Within DFT (r2SCAN), MgCdZn2Se4 in Pmm2, orthorhombic is found to have a unit cell volume of 200.2 Å³, a number of formula units Z of 1 and a volume per atom of 25.02 Å³.